According to PBE+D3, tetragonal indium [I4/mmm, No. 139] has a volume of the conventional unit cell (2 atoms) of 53.41 Å³.